Na3As-type Rb3As in P63/mmc / r2SCAN / volume of the unit cell 344.0 Å³ / number of atoms in the cell 8
Ba3Ca in P4/mmm / LDA / volume of the unit cell 198.1 Å³ / number of atoms in the cell 4 / volume per atom 49.52 Å³
InFeNAs in R3m / LDA (remark: doubtful) / volume of the unit cell (hexagonal axes, Z = 6) 368.1 Å³
Ca2H3Br in P-3m1 / r2SCAN / volume of the unit cell (Z = 1) 89.94 Å³
cubic K2SiH6 in Fm-3m / r2SCAN+rVV10 / volume of the unit cell (36 atoms) 454.3 Å³
WSn2MgO6 in R3 / HSE06 / volume of the unit cell (hexagonal axes, Z = 3) 534.0 Å³
Co2P3O10 in P21/m / r2SCANh / volume of the unit cell 337.2 Å³ / number of atoms in the cell 30
CaHg2Tl in P4/mmm / r2SCAN / volume of the unit cell (Z = 1) 103.8 Å³ / volume per atom 25.96 Å³